Calculated properties

When LiN$_{3}$ (lithium azide) (C2/m) is calculated with RPBE, the volume of the conventional unit cell is 99.44 Å³ and the number of atoms in the cell is 8. We ran DFT (LDA) on AgIn (Fd-3m) and found that its volume of the conventional unit cell is 310.0 Å³, its number of formula units Z is 8 and its volume per atom is 19.38 Å³. We ran PBE+D4 on Hg$_{2}$SeTe (P-4m2) and found that its volume of the conventional unit cell is 129.2 Å³ and its number of atoms in the cell is 4. We ran PET-OMAD-S (machine-learned potential) on quartz (silica) (P3$_{2}$21) and found that its volume of the conventional unit cell (9 atoms) is 116.0 Å³ and its volume per atom is 12.89 Å³.